Computed values

compound	symmetry	system	functional	highest power factor over relaxation time (300 K) [×10¹⁰ W/(m K² s)]	highest power factor over relaxation time (600 K) [×10¹⁰ W/(m K² s)]	highest power factor over relaxation time (900 K) [×10¹⁰ W/(m K² s)]
Cu2Ga2TeS3	C2	conduction electrons	r²SCAN with spin–orbit coupling	1.5	5.3	15